Calculated properties

r2SCAN+rVV10 predicts that HfZr2Se6 in P-3m1 (600 K) has a phonon frequency below which 50% of the heat is carried of 48 cm^-1 and a phonon frequency below which 90% of the heat is carried of 117 cm^-1.
DFT-r2SCAN predicts that Y3ZrCu4 in P4/mmm has an Im ε_inter at ħω = 0.5 eV of 82, an Im ε_inter at ħω = 0.75 eV of 63, an Im ε_inter at ħω = 1 eV of 35, an Im ε_inter at ħω = 1.25 eV of 18, an Im ε_inter at ħω = 1.5 eV of 11 and an Im ε_inter at ħω = 2 eV of 8.8.
DFT-r2SCAN gives Sc4SnS2 in Cmcm an average volume per atom of 20.5 Å³/atom.
LAK predicts that BSe in P63/mmc (remark: doubtful: it includes the strain energy of another functional's geometry) has an E − E(R3m) of 1468 meV atom⁻¹.
HSE06+SOC predicts that free holes in CaAl2TiO6 in C2/c (remark: The holes are so heavy that they may hop rather than move in bands, which the calculation assumes) has an absolute Seebeck coefficient S(T = 300 K) at doping level N = 1e+18 cm⁻³ of 745 μV K⁻¹, an absolute Seebeck coefficient S(T = 300 K) at doping level N = 1e+19 cm⁻³ of 547 μV K⁻¹, an absolute Seebeck coefficient S(T = 300 K) at doping level N = 1e+20 cm⁻³ of 349 μV K⁻¹ and an absolute Seebeck coefficient S(T = 300 K) at doping level N = 1e+21 cm⁻³ of 154 μV K⁻¹.
r2SCAN+rVV10 gives Ba2Ca2BiSbN in I4mm a 11 component of the elastic stiffness tensor in Voigt notation of 78.1 GPa, a 12 component of the elastic stiffness tensor in Voigt notation of 30.5 GPa, a 13 component of the elastic stiffness tensor in Voigt notation of 22.5 GPa, a 33 component of the elastic stiffness tensor in Voigt notation of 66.3 GPa, a 44 component of the elastic stiffness tensor in Voigt notation of 13.9 GPa and a 66 component of the elastic stiffness tensor in Voigt notation of 42.6 GPa.
DFT-r2SCAN gives MnAgZn6 in P4/mmm an average net Bader charge per Mn atom of 0.42 e, an average net Bader charge per Ag atom of -0.37 e and an average net Bader charge per Zn atom of -0.01 e.
DFT-r2SCAN gives RaMgF4 in Cmc21 a calculated minimum direct band gap with spin-orbit coupling of 7.51 eV.
GFN1-xTB (tight binding) gives InB3N4 in P-43m a lowest zone-center optical phonon frequency (negative if imaginary) of 252.2 cm^-1.
r2SCAN+U+rVV10 gives RbPbCuCl5 in C2/c a Cu-site Vzz of -16.1 ×10²¹ V/m², a Cu quadrupolar asymmetry parameter ηQ of 0.03, a modulus of the copper nuclear quadrupole coupling e²Qq/h of 85.9 MHz and a highest-frequency Cu NQR line of 42.9 MHz.
DFT-r2SCAN gives Sr2RhZn2 in C2/m an average net Bader charge per Sr atom of 1.27 e, an average net Bader charge per Rh atom of -1.40 e and an average net Bader charge per Zn atom of -0.57 e.
DFT-HSE06 gives Li2HgGeSe4 in I-42m a calculated smallest direct band-gap energy Eg,dir of 1.93 eV, a calculated band gap with SOC of 1.79 eV and a calculated minimum direct band gap with spin-orbit coupling of 1.79 eV. As measured, Li2HgGeSe4 (orthorhombic, Pmn21) has a band gap of 2.27 eV.